Computed values

tetragonal MgCoRh2N [P4/mmm, No. 123]
functional: r²SCAN
energy above hull: 144 meV/atom
cohesive energy: 4.60 eV/atom
states at Fermi level: 0.55 per eV per atom
unenhanced Sommerfeld coefficient: 6.50 mJ/(mol K²)
density: 8.09 g/cm³

antiperovskite Ca3SnO [Pm-3m, No. 221]
functional: r²SCAN
lowest optical phonon at the zone centre (negative if imaginary): 119.6 cm⁻¹
mean linear thermal expansion coefficient at 300 K: 13.92 10⁻⁶/K
mean Grüneisen parameter at 300 K: 1.494
heat capacity at constant pressure at 300 K: 116.75 J/(mol K)
entropy at 298.15 K: 152.10 J/(mol K)

hexagonal Hf2TiAl3 [P63/mmc, No. 194]
functional: r²SCAN
energy above hull: 53 meV/atom
cohesive energy: 5.12 eV/atom
states at Fermi level: 0.66 per eV per atom
unenhanced Sommerfeld coefficient: 9.30 mJ/(mol K²)
density: 7.49 g/cm³
formation energy with spin-orbit coupling: -0.423 eV/atom

tetragonal SrCu2GaSe4 [I-42m, No. 121]
functional: r²SCAN
energy above hull: 76 meV/atom
cohesive energy: 3.68 eV/atom
states at Fermi level: 0.46 per eV per atom
unenhanced Sommerfeld coefficient: 8.72 mJ/(mol K²)
density: 5.47 g/cm³

orthorhombic WNi5Ir6 [Immm, No. 71]
functional: r²SCAN
energy above hull: 79 meV/atom
cohesive energy: 6.22 eV/atom
states at Fermi level: 0.86 per eV per atom
unenhanced Sommerfeld coefficient: 24.5 mJ/(mol K²)
density: 17.5 g/cm³
formation energy with spin-orbit coupling: -0.063 eV/atom

orthorhombic Ba2TiSnO6 [Amm2, No. 38]
functional: PBEsol
lowest optical phonon at the zone centre (negative if imaginary): 95.22 cm⁻¹
mean linear thermal expansion coefficient at 300 K: 8.506 10⁻⁶/K
mean Grüneisen parameter at 300 K: 1.353
heat capacity at constant pressure at 300 K: 206.9 J/(mol K)
entropy at 298.15 K: 233.8 J/(mol K)

rhombohedral Pb2BiI [R-3m, No. 166]
functional: r2SCAN+rVV10
energy above hull: 15 meV/atom
cohesive energy: 2.81 eV/atom
states at Fermi level: 0.019 per eV per atom
unenhanced Sommerfeld coefficient: 0.20 mJ/(mol K²)
density: 8.49 g/cm³
formation energy with spin-orbit coupling: -0.214 eV/atom

hexagonal Mg4RhPdSi2 [P-6m2, No. 187]
functional: r²SCAN
energy above hull: 9 meV/atom
cohesive energy: 3.74 eV/atom
states at Fermi level: 0.17 per eV per atom
unenhanced Sommerfeld coefficient: 3.20 mJ/(mol K²)
density: 4.47 g/cm³

cubic Ta3Ru [Fm-3m, No. 225]
functional: PET-OMAD-S (machine-learned potential)
lowest optical phonon at the zone centre (negative if imaginary): 146.8 cm⁻¹
mean linear thermal expansion coefficient at 300 K: 6.672 10⁻⁶/K
mean Grüneisen parameter at 300 K: 1.832
heat capacity at constant pressure at 300 K: 96.52 J/(mol K)
entropy at 298.15 K: 139.68 J/(mol K)

trigonal Ta2Ti3C2N3 [P3m1, No. 156], on the lattice of Ta2Mo3C2N3
functional: PBEsol+DMFT
electronic heat capacity coefficient γ: 21.72 mJ/(mol K²)

monoclinic Co3FeO8 [Cc, No. 9]
functional: r2SCAN+U
vibrational entropy (50 K): 6 J/(mol K)
vibrational entropy (100 K): 28 J/(mol K)
vibrational entropy (200 K): 96 J/(mol K)
vibrational entropy (298 K): 168 J/(mol K)
vibrational entropy (600 K): 341 J/(mol K)
vibrational entropy (1000 K): 484 J/(mol K)

orthorhombic ordered V3Mo0.5W1.5 [Amm2, No. 38], on the lattice of Nb6MoW3
functional: PBEsol+DMFT
electronic heat capacity coefficient γ: 21.865 mJ/(mol K²)

Ca2Rh4SnGe3 [P-4m2]
functional: r²SCAN
energy above hull: 61 meV/atom
cohesive energy: 4.84 eV/atom
states at Fermi level: 0.46 per eV per atom
unenhanced Sommerfeld coefficient: 10.8 mJ/(mol K²)
density: 7.40 g/cm³
formation energy with spin-orbit coupling: -0.750 eV/atom

Y3BiSb2 [P-3m1]
functional: r2SCAN+rVV10
energy above hull: 0.0 meV/atom
cohesive energy: 4.84 eV/atom
states at Fermi level: 0.11 per eV per atom
unenhanced Sommerfeld coefficient: 1.62 mJ/(mol K²)
density: 6.62 g/cm³
formation energy with spin-orbit coupling: -1.313 eV/atom

tetragonal CoPdSi [P4/nmm, No. 129], (100)-oriented surface, 10.5 Å film
functional: PBEsol+DMFT
electronic heat capacity coefficient γ: 11.706 mJ/(mol K²)

tetragonal manganese monoboride (MnB) [I41/amd, No. 141]
functional: PBEsol+DMFT
electronic heat capacity coefficient γ: 23.30 mJ/(mol K²)
measured: MnB (Pnma): Sommerfeld coefficient 5.48 mJ/(mol K²)